Task: estimate the r2SCAN result for BiLi6KO6 [R-3m, no. 166].
Answer: conduction-band effective mass parallel to the ab plane 0.54 m₀ and effective electron mass in the c direction 0.64 m₀

Q: What does r²SCAN with HSE06 band edges give for an Y monovacancy in CuY3GeS7 [P6_3, no. 173] (in the growth regime where the defect forms most readily)?
A: The formation energy at the VBM for charge state +3 is 1.89 eV, the formation energy at the VBM for charge state +1 is 2.06 eV, the formation energy at the VBM for charge state -2 is 3.96 eV and the formation energy at the VBM for charge state -3 is 5.31 eV.